Simulation summary

DFT (PBE) gives TiSnPb₂O₆ (space group P4/mmm, tetragonal) a unit cell volume (Z = 1) of 132.0 Å³.
r2SCAN meta-GGA predicts that CrTmGe (space group Pnma, orthorhombic) has a volume of the unit cell of 234.6 Å³ and a number of atoms in the cell of 12.
r2SCAN+U+rVV10 gives SnZrNiO₆ (space group P2₁2₁2₁, orthorhombic) a cell volume (36 atoms) of 395.3 Å³.
PET-OMat-S (machine-learned potential) gives Mo₃Ag (space group R-3m, rhombohedral) a volume of the conventional unit cell (hexagonal axes) of 194.7 Å³ and a number of formula units Z of 3.
PET-MAD-S 1.6 (machine-learned potential) predicts that Pb5Se4Te (space group R-3m) has a unit cell volume (hexagonal axes) of 920.7 Å³ and a number of formula units Z of 3.
r2SCAN meta-GGA predicts that NbZnMgLaN₄ (space group Cc, monoclinic) has a volume of the conventional unit cell (32 atoms) of 463.0 Å³.
CHGNet 0.3.0 (machine-learned potential) gives NiMnCoFe (space group P4mm, tetragonal) a cell volume V (4 atoms) of 47.21 Å³.
r2SCAN+rVV10 gives SnAuHgCuTe₃S (space group Cm, monoclinic) a conventional cell volume of 917.4 Å³ and a number of atoms in the cell of 32.
r2SCAN meta-GGA predicts that Al₂Y₃ (space group P4₂/mnm, tetragonal) has a unit cell volume (20 atoms) of 521.6 Å³.
r2SCAN+rVV10 gives TiSbTe₄ (space group P3, trigonal) a cell volume V (Z = 8) of 1478 Å³.
PBE+U gives CsHgFeF6 (space group Imma) a unit cell volume of 662.4 Å³, a number of atoms in the cell of 36 and a volume per atom of 18.40 Å³.
r2SCAN meta-GGA predicts that KCrSe2 (space group R-3m) has a cell volume V (hexagonal axes, Z = 3) of 282.4 Å³ and a volume per atom of 23.53 Å³.
optPBE-vdW predicts that Ta2NbSe4 (space group Pm) has a cell volume (Z = 2) of 311.5 Å³ and a volume per atom of 22.25 Å³.
DFT (PBE) predicts that GdCsS₂ (space group P6₃/mmc, hexagonal) has a cell volume V of 240.6 Å³ and a number of formula units Z of 2.
DFT-LDA predicts that Sn₄S₃SeTe₄ (space group P3m1, trigonal) has a unit cell volume of 305.2 Å³ and a number of formula units Z of 1.
r2SCAN+rVV10 gives MgSrBaSe₃ (space group Pnma, orthorhombic) a conventional cell volume (Z = 4) of 692.4 Å³ and a volume per atom of 28.85 Å³.